Simulation summary

At the HSE level, Y5SbS5 (C2/m) shows a computed band gap with spin-orbit coupling of 0.00 eV.
At the r2SCAN+rVV10 level, SbH3C2O4F6 (Cc) shows an electron effective mass of 20.00 electron masses.